yttrium bromide (YBr3) (R-3, no. 148); HSE06+D3; unit cell volume (hexagonal axes) 792.7 Å³; number of formula units Z 6; volume per atom 33.03 Å³
In2AsP (P-4m2, no. 115); SevenNet-l3i5 (machine-learned potential); unit cell volume 112.1 Å³; number of formula units Z 1; volume per atom 28.04 Å³
CsHgBO3 (P213); DFT-HSE06; unit cell volume (24 atoms) 463.0 Å³
ScPtGa (Pnma, no. 62); DFT-PBEsol; unit cell volume (Z = 4) 202.8 Å³
Cu5Hg2Ga (Fmmm, no. 69); DFT-r2SCAN; unit cell volume 454.3 Å³; number of formula units Z 4
gallium(II) sulfide (GaS) (P63mc, no. 186); r2SCAN+D3(BJ)-ATM; unit cell volume 347.3 Å³; number of atoms in the cell 16; volume per atom 21.71 Å³
Hf2WS2Se4 (P3m1, no. 156); rev-vdW-DF2; unit cell volume (9 atoms) 206.8 Å³; volume per atom 22.98 Å³
ReFeNi (P3m1); DFT-PBEsol (remark: not the ground state); unit cell volume 36.42 Å³; number of formula units Z 1
Sc3Ir4Al (Pmmm, no. 47); DFT-r2SCAN; unit cell volume (8 atoms) 126.0 Å³
aluminum oxyfluoride (AlOF) (Pnma, no. 62); DFT-PBE; unit cell volume (Z = 4) 125.4 Å³
Mg2Zn8Se2TeS7 (Pm, no. 6); SevenNet-l3i5 (machine-learned potential); unit cell volume 447.8 Å³; number of atoms in the cell 20
PtPdNi2 (Cmmm, no. 65); DFT-r2SCAN; unit cell volume 104.4 Å³; number of atoms in the cell 8
TlInAl2As4 (I-4, no. 82); r2SCAN+rVV10; unit cell volume (16 atoms) 409.3 Å³; volume per atom 25.58 Å³
V5Ge3 (I4/mcm, no. 140); AM05; unit cell volume 426.9 Å³; number of formula units Z 4
Sr2CaCl6 (Immm, no. 71); rev-vdW-DF2; unit cell volume 484.6 Å³; number of atoms in the cell 18
magnesium metasilicate (MgSiO3) (C2/m, no. 12); DFT-PBEsol; unit cell volume (Z = 4) 183.2 Å³; volume per atom 9.161 Å³
2H delafossite AuAlO2; SevenNet-l3i5 (machine-learned potential); unit cell volume 92.24 Å³; number of formula units Z 2; volume per atom 11.53 Å³
Pb3Hf2SnO9 (P4/mmm, no. 123); DFT-PBE; unit cell volume (Z = 1) 213.4 Å³; volume per atom 14.23 Å³
LiHg2Ni4AlO8 (P2/m, no. 10); r2SCAN+U; unit cell volume 168.3 Å³; number of formula units Z 1; volume per atom 10.52 Å³
AgAu5Cd2 (I4/mmm, no. 139); DFT-PBEsol; unit cell volume (Z = 2) 279.2 Å³; volume per atom 17.45 Å³
YbNiSi2 (Cmcm, no. 63); DFT-r2SCAN; unit cell volume (16 atoms) 255.8 Å³; volume per atom 15.99 Å³
Mg4Ag3Ga (P4/mmm, no. 123); DFT-r2SCAN; unit cell volume 145.2 Å³; number of formula units Z 1; volume per atom 18.15 Å³
Ga2Ge2O7 (P2/m, no. 10); DFT-r2SCAN; unit cell volume (44 atoms) 445.3 Å³
PtNi3 (C2/m, no. 12); DFT-PBE; unit cell volume 195.4 Å³; number of atoms in the cell 16
PbZnSe2 (P3m1); DFT-PBE; unit cell volume 123.4 Å³; number of atoms in the cell 4
indium fluoride (InF3) (Pm-3m, no. 221); MACE-MPA-0+D3(BJ) (machine-learned potential); unit cell volume 73.74 Å³; number of formula units Z 1
Be4SO3 (Amm2, no. 38); r2SCAN+D3(BJ); unit cell volume 140.4 Å³; number of formula units Z 2
K2NiF4-type rubidium tetrafluorozincate; PET-MAD-S 1.6 (machine-learned potential); unit cell volume (Z = 2) 232.8 Å³
CuNiAl12 (R-3, no. 148); DFT-r2SCAN; unit cell volume (hexagonal axes) 628.3 Å³; number of atoms in the cell 42; volume per atom 14.96 Å³
CoCu3 (Cmmm, no. 65); PET-OMat-S (machine-learned potential); unit cell volume 92.39 Å³; number of atoms in the cell 8
Li4P2O7 (P-1); DFT-r2SCAN; unit cell volume (Z = 2) 283.1 Å³
Ba2SrHf2TiO9 (Cmmm, no. 65); DFT-r2SCAN; unit cell volume 409.7 Å³; number of atoms in the cell 30